Computed values

Task: estimate the r²SCAN result for La5Ru2Ag [I4/mcm].
Answer: CIE 1976 lightness 82, colour parameter a* 0.00, CIELAB yellow-blue coordinate b* 3 and C* value in CIELAB color space 3

Q: What does r²SCAN give for Y3ScPd4 [Pmmm]?
A: The Fermi-level DOS projected onto Y 4d orbitals (per eV per Y atom) is 0.67, the Fermi-level DOS projected onto Sc 3d orbitals (per eV per Sc atom) is 0.77 and the Fermi-level DOS projected onto Pd 4d orbitals (per eV per Pd atom) is 0.17.

Task: estimate the r²SCAN result for Mg8RhSn2 [Immm].
Answer: density of states at the Fermi energy 0.33 per eV per atom

Q: What does r²SCAN give for Sc3InGa2 [P4/mmm]?
A: The Fermi-level DOS projected onto Sc 3d orbitals (per eV per Sc atom) is 0.83, the Fermi-level DOS projected onto In 5s orbitals (per eV per In atom) is 0.019, the Fermi-level DOS projected onto In 5p orbitals (per eV per In atom) is 0.26, the Fermi-level DOS projected onto Ga 4s orbitals (per eV per Ga atom) is 0.033 and the Fermi-level DOS projected onto Ga 4p orbitals (per eV per Ga atom) is 0.18.

Q: What does HISS give for Zr2Ti2GeSi [P4mm] (-1% biaxial strain in the (001) plane)?
A: The lowest optical-branch frequency at the BZ center (negative for an imaginary mode) is 143.0 cm^-1.

Q: What does r²SCAN give for SrPtRuO6 [P312]?
A: The 11 component of the elastic stiffness tensor in Voigt notation is 209 GPa, the 12 component of the elastic stiffness tensor in Voigt notation is 129 GPa, the 13 component of the elastic stiffness tensor in Voigt notation is 63.7 GPa, the 33 component of the elastic stiffness tensor in Voigt notation is 98.5 GPa, the 44 component of the elastic stiffness tensor in Voigt notation is 33.7 GPa and the 15 component of the elastic stiffness tensor in Voigt notation is 11.4 GPa.

Q: What does r²SCAN give for NaLuO2 [R-3m]?
A: The net spin moment is 0.00 μ_B/atom.

Q: What does PBEsol give for Mg2Si [Fm-3m] (at 1.5 GPa)?
A: The lowest optical-branch frequency at the BZ center (negative for an imaginary mode) is 269.8 cm^-1.

Task: estimate the PBEsol result for PtTe [P42/mmc].
Answer: lattice parameter a 3.934 angstrom, lattice constant c 6.757 angstrom, density 10.25 g/cm^3 and mean nearest-neighbor separation 2.593 angstrom

Q: What does r²SCAN give for LaCoNi [Imma]?
A: The incompressibility is 84 GPa.

Task: estimate the r²SCAN result for Ba_Sr (site 2 of 2) in Sr3Ti2RuO9 [P-3m1] (1 in 6).
Answer: average DOS within approximately ±0.4 eV of the Fermi level 0.155 states/eV per atom, degree of spin polarisation around EF -98.19 %, total magnetic moment per cell 4 Bohr magnetons and largest local magnetic moment (spin contribution) 1.282 Bohr magnetons

Q: What does HSE06 give for the (Ga_Zr–La_Zr) defect complex in m-zirconium oxide (remark: the host may rearrange around Ga_Zr–La_Zr(+1); a lower state of Ga_Zr–La_Zr(+1) may be missing; shallow levels aren't counted)?
A: The most positive stable net charge is 1 e.